DFT results

Task: estimate the HSE06 result for MnW3P6O24 (R3).
Answer: largest unsigned sphere-projected magnetic moment among manganese sites 4.23 Bohr magnetons and largest unsigned sphere-projected magnetic moment among tungsten sites 0.45 Bohr magnetons

Task: estimate the HSE06 result for MnRb3Ge2Br9 (P-3m1).
Answer: largest unsigned sphere-projected magnetic moment among manganese sites 4.51 Bohr magnetons

Task: estimate the HSE06 result for MoBaF5 (P2_12_12_1).
Answer: largest unsigned sphere-projected magnetic moment among molybdenum sites 1.70 Bohr magnetons

Task: estimate the HSE06 result for Ca3Cu3(AsO4)4 (P21/c).
Answer: largest unsigned sphere-projected magnetic moment among copper sites 0.76 Bohr magnetons

Q: What does HSE06 give for VNa3Cl6 (C2)?
A: The largest unsigned sphere-projected magnetic moment among vanadium sites is 1.77 Bohr magnetons.

Task: estimate the HSE06 result for MoCu2TlCl8 (P-1).
Answer: largest unsigned sphere-projected magnetic moment among molybdenum sites 1.36 Bohr magnetons and largest unsigned sphere-projected magnetic moment among copper sites 0.34 Bohr magnetons

Task: estimate the HSE06 result for ZnP3O9 (Cc).
Answer: largest unsigned sphere-projected magnetic moment among oxygen sites 0.23 Bohr magnetons

Task: estimate the HSE06 result for CrTi3V2(PO4)6 (R3).
Answer: largest unsigned sphere-projected magnetic moment among chromium sites 2.42 Bohr magnetons, largest unsigned sphere-projected magnetic moment among vanadium sites 2.32 Bohr magnetons and largest unsigned sphere-projected magnetic moment among titanium sites 0.68 Bohr magnetons

Task: estimate the HSE06 result for 6H-CrBaO3.
Answer: largest unsigned sphere-projected magnetic moment among chromium sites 2.42 Bohr magnetons

Task: estimate the HSE06 result for FeMg2Na3O6 (C2/m).
Answer: largest unsigned sphere-projected magnetic moment among iron sites 2.90 Bohr magnetons

Task: estimate the HSE06 result for InCoSr2O5 (Cmc2_1).
Answer: largest unsigned sphere-projected magnetic moment among cobalt sites 2.83 Bohr magnetons and largest unsigned sphere-projected magnetic moment among oxygen sites 0.32 Bohr magnetons

Task: estimate the HSE06 result for Mn6O11F (Cm).
Answer: largest unsigned sphere-projected magnetic moment among manganese sites 3.21 Bohr magnetons

Q: What does HSE06 give for Na3LiCuTeO6 (C2)?
A: The largest unsigned sphere-projected magnetic moment among copper sites is 0.75 Bohr magnetons.

Q: What does HSE06 give for HgNa6F12 (R-3)?
A: The largest unsigned sphere-projected magnetic moment among mercury sites is 0.59 Bohr magnetons and the largest unsigned sphere-projected magnetic moment among fluorine sites is 0.34 Bohr magnetons.

Q: What does HSE06 give for InMgCeCl6 (P-31c)?
A: The largest unsigned sphere-projected magnetic moment among cerium sites is 0.98 Bohr magnetons.

Q: What does HSE06 give for Sr3Ni2CmO8 (Amm2)?
A: The magnitude of the largest Cm magnetic moment within an atomic sphere is 6.47 Bohr magnetons, the largest unsigned sphere-projected magnetic moment among nickel sites is 0.93 Bohr magnetons and the largest unsigned sphere-projected magnetic moment among oxygen sites is 0.14 Bohr magnetons.

Task: estimate the HSE06 result for IrMnSrO6 (P312).
Answer: largest unsigned sphere-projected magnetic moment among manganese sites 2.63 Bohr magnetons, largest unsigned sphere-projected magnetic moment among iridium sites 1.19 Bohr magnetons and largest unsigned sphere-projected magnetic moment among oxygen sites 0.19 Bohr magnetons

Task: estimate the HSE06 result for MgMn2P2O8 (P-1).
Answer: largest unsigned sphere-projected magnetic moment among manganese sites 4.22 Bohr magnetons

Q: What does HSE06 give for MoNbSnO6 (P4_2nm)?
A: The largest unsigned sphere-projected magnetic moment among molybdenum sites is 1.71 Bohr magnetons.

Q: What does HSE06 give for V4FeCoO12 (P1)?
A: The largest unsigned sphere-projected magnetic moment among iron sites is 3.44 Bohr magnetons and the largest unsigned sphere-projected magnetic moment among cobalt sites is 2.61 Bohr magnetons.

Q: What does HSE06 give for LaNiO3 (P4/mbm)?
A: The largest unsigned sphere-projected magnetic moment among nickel sites is 1.18 Bohr magnetons.

Task: estimate the HSE06 result for Rb3VP2O8 (P-3m1).
Answer: largest unsigned sphere-projected magnetic moment among vanadium sites 1.58 Bohr magnetons

Task: estimate the HSE06 result for C8H12Br4CuN6 (P21/c).
Answer: largest unsigned sphere-projected magnetic moment among copper sites 0.58 Bohr magnetons

Task: estimate the HSE06 result for beta-AgK2F4.
Answer: largest unsigned sphere-projected magnetic moment among silver sites 0.61 Bohr magnetons

Q: What does HSE06 give for FeLiBr3 (Ama2)?
A: The largest unsigned sphere-projected magnetic moment among iron sites is 3.58 Bohr magnetons.

Q: What does HSE06 give for MoPaO5 (C2/c)?
A: The largest unsigned sphere-projected magnetic moment among molybdenum sites is 0.49 Bohr magnetons.

Task: estimate the HSE06 result for Ni3VP4O16 (Pm).
Answer: largest unsigned sphere-projected magnetic moment among nickel sites 1.71 Bohr magnetons and largest unsigned sphere-projected magnetic moment among oxygen sites 0.19 Bohr magnetons

Q: What does HSE06 give for ZnAg4F7 (C2/m)?
A: The largest unsigned sphere-projected magnetic moment among silver sites is 0.20 Bohr magnetons.

Task: estimate the HSE06 result for MnTlK2Br6 (P-1).
Answer: largest unsigned sphere-projected magnetic moment among manganese sites 4.47 Bohr magnetons

Q: What does HSE06 give for HoB12H12 (C2/c) (remark: 4f moments left out)?
A: The largest unsigned sphere-projected magnetic moment among holmium sites is 0.20 Bohr magnetons.

Task: estimate the HSE06 result for Tl2PbV3F12 (C2/m).
Answer: largest unsigned sphere-projected magnetic moment among vanadium sites 1.89 Bohr magnetons

Task: estimate the HSE06 result for Re2OBr8 (P-1).
Answer: largest unsigned sphere-projected magnetic moment among rhenium sites 0.70 Bohr magnetons